Task: estimate the r2SCAN with HSE06 band edges result for a Vac_O center in kyanite-type Al2GeO5 (Wyck. 2i, x/a = 0.25, y/b = 0.51, z/c = 0.73) (remark: further charges may be stable).
Answer: transition level above valence band (+2/0) 2.60 eV and transition level below conduction band (+2/0) 3.44 eV

Task: estimate the r2SCAN with HSE06 band edges result for a F_O center in Nb2O5 (niobia) [P1, No. 1] (1a position with (x, y, z) = (0.86, 0.31, 0.41)) (remark: further charges may be stable).
Answer: zero phonon line (hole capture at charge 0) 2.59 eV, relaxation energy (hole capture at charge 0) 0.78 eV, mean phonon energy (hole capture at charge 0) 86 meV, lower bound on the Huang Rhys factor (hole capture at charge 0) 9.1, classical barrier to nonradiative capture (hole capture at charge 0) 1.04 eV and emission peak if radiative (hole capture at charge 0) 1.81 eV

Task: estimate the r2SCAN+rVV10 result for BaZnBiAs(114) surface [I4/mmm, No. 139].
Answer: surface energy 0.69 J/m2

Task: estimate the r2SCAN result for AlSi4C4N [Pmc2_1, No. 26].
Answer: energy of formation -0.55 eV/atom

Task: estimate the r2SCAN result for ScMg2Pd [F-43m].
Answer: states at the Fermi level per eV per atom of its element (Sc 3d) 1.77 and states at the Fermi level per eV per atom of its element (Pd 4d) 0.16

Task: estimate the PBEsol result for VNbCN [P4/nmm, No. 129].
Answer: volume 9.8 Å³/atom

Q: What does r2SCAN+U give for VO2F (vanadium dioxide fluoride) [C2/m, No. 12]?
A: The energy of formation is -2.42 eV/atom.

Q: What does r2SCAN give for a neutral Vac_In center in Ca3InP3 [Pnma, No. 62] (In-rich growth conditions)?
A: The defect formation energy is 3.26 eV.

Task: estimate the r2SCAN result for Nb3Te on diamond(001).
Answer: interface energy 3.74 J/m²

Task: estimate the r2SCAN+rVV10 result for CmI2Cl [C2/m, No. 12].
Answer: energy of formation -1.84 eV/atom

Task: estimate the r2SCAN result for the (010) surface of Mn5Co [Cmmm] (ending in 2 Mn over MnCo).
Answer: surface energy 1.63 J/m2

Task: estimate the r2SCAN+rVV10 result for K3Rh2Cl9 [P6_3/mmc, No. 194].
Answer: energy above hull 2 meV/atom, cohesive energy 3.41 eV/atom and density 3.09 g/cm³

Q: What does r2SCAN give for Rh5CuZn6 [Immm, No. 71]?
A: The states at the Fermi level is 0.39 per eV per atom.

Q: What does HSE06 give for Co2Pt2Ni3 [C2/m, No. 12] (remark: doubtful: it relaxed to a cell whose proportions differ from the given one's by over 8%)?
A: The energy of formation is -0.32 eV/atom.

Task: estimate the r2SCAN with spin–orbit coupling result for orthorhombic antiperovskite Ca3GeO [Pnma, No. 62] (remark: The undoped crystal's own electrons and holes change the coefficient by 10 μV/K or more up to 10¹⁸ per cm³ at 600 K and up to 10¹⁹ at 900 K, and the second set's often at heavier doping and lower temperature too. Those values hang on the gap, and on giving electrons and holes the same relaxation time. r2SCAN usually makes a gap too narrow. HSE06 gives these bands a gap of 0.65 eV).
Answer: undoped conductivity over relaxation time (600 K) 0.094 ×10¹⁸ per Ω m s and undoped conductivity over relaxation time (900 K) 0.62 ×10¹⁸ per Ω m s

Q: What does PET-OMat-S (machine-learned potential) give for AgHg2GaSe4 [Ama2, No. 40]?
A: The volume is 28.2 Å³/atom.

Task: estimate the r2SCAN+U result for Cs2PuO2F4 [C2/m, No. 12].
Answer: magnetisation 0.13 T

Q: What does r2SCAN give for HfZrN2O [I4mm]?
A: The lattice constant a is 4.001 Å, the lattice constant c is 10.96 Å, the density is 5.940 g/cm³ and the mean distance to the nearest neighbour is 2.026 Å.

Task: estimate the r2SCAN result for Sr2RhPdGa4 [Amm2, No. 38].
Answer: elastic constant (C44) 19.3 GPa, elastic constant (C55) 25.1 GPa and elastic constant (C66) 48.5 GPa

Task: estimate the r2SCAN result for Zr2Cu2Au [P4/mbm, No. 127].
Answer: elastic constant (C11) 237 GPa, elastic constant (C12) 85.9 GPa, elastic constant (C13) 120 GPa, elastic constant (C33) 185 GPa, elastic constant (C44) 69.1 GPa and elastic constant (C66) 66.0 GPa

Task: estimate the r2SCAN+D3(BJ) result for an atomically thin sheet of PtSn2Nb2S10 [Cm, No. 8] (2-layer).
Answer: surface electron affinity 5.78 eV

Task: estimate the r2SCAN result for Pt2Mo-type VNi2.
Answer: root mean square Fermi speed 0.39 ×10⁶ m/s, coupling weighted logarithmic mean phonon energy 23 meV, coupling weighted root mean square phonon energy 26 meV, lambda times mean square phonon energy 250 meV², phonon energy below which half of lambda lies 25 meV and highest phonon energy 44 meV

Q: What does r2SCAN give for TlGd2Cu3S5 [Cmcm, No. 63]?
A: The energy above hull is 13 meV/atom, the cohesive energy is 4.58 eV/atom, the density is 6.38 g/cm³ and the formation energy with spin-orbit coupling is -1.238 eV/atom.

Task: estimate the r2SCAN+rVV10 with HSE06 band edges result for GeF2(011)/ThOSe(001).
Answer: valence offset (film less substrate) -1.31 eV and conduction offset (film less substrate) 2.52 eV